First-principles data

Crystal & Method & Remark & Vibrational entropy S$_{vib}$ at 300 K [k_B per atom] & Zero-point energy (ZPE) [meV/atom] \\
\hline
amorphous TiO$_{2}$-Nb$_{2}$O$_{5}$-Sc$_{2}$O$_{3}$-ZrO$_{2}$ (26.7 mol% Nb$_{2}$O$_{5}$, 6.7 mol% Sc$_{2}$O$_{3}$ and 6.7 mol% ZrO$_{2}$, balance TiO$_{2}$) & r2SCAN+rVV10 & a learned potential made the glass & 2.19 & 72.8 \\
amorphous Zn53Ga38Hf9 oxide & r2SCAN+rVV10 & a learned potential made the glass & 2.61 & 63.9 \\
amorphous Co$_{18}$Fe$_{72}$P$_{10}$ & r2SCAN meta-GGA & a learned potential made the glass; some cells are partly ordered & 3.48 & 38.4 \\
amorphous Cr$_{0.5}$Al$_{0.25}$C$_{0.25}$ & r2SCAN meta-GGA & a learned potential made the glass & 2.42 & 61.6 \\
amorphous SiO$_{2}$-CaO-P$_{2}$O$_{5}$ (42.1 mol% CaO and 5.3 mol% P$_{2}$O$_{5}$, balance SiO$_{2}$) & r2SCAN+rVV10 & a learned potential made the glass & 2.01 & 90.2 \\
amorphous Sn$_{0.79}$Ge$_{0.16}$Ga$_{0.05}$O$_{1.975}$ & r2SCAN+rVV10 & a learned potential made the glass & 2.32 & 70.7 \\
amorphous Fe91Ta9 & r2SCAN meta-GGA & a learned potential made the glass; some cells are partly ordered & 3.64 & 36.0 \\
amorphous Co$_{28}$Fe$_{30}$Ni$_{30}$Zr$_{12}$ & r2SCAN meta-GGA & a learned potential made the glass & 3.76 & 34.1 \\
amorphous Co$_{69}$Nb$_{17}$Si$_{14}$ & r2SCAN meta-GGA & a learned potential made the glass & 3.43 & 38.8 \\
amorphous La$_{2}$O$_{3}$-doped SiO$_{2}$ (24.2 mol% La$_{2}$O$_{3}$) & r2SCAN+rVV10 & a learned potential made the glass & 2.21 & 85.2 \\
amorphous Ge$_{20}$S$_{15}$Sb$_{22}$Se$_{43}$ & r2SCAN+rVV10 & a learned potential made the glass & 4.87 & 27.4 \\
amorphous Si–H (50 at.% Si and 50 at.% H, ρ = 2.073 g/cm³) & r2SCAN+rVV10 & a learned potential made the glass & 1.59 & 139 \\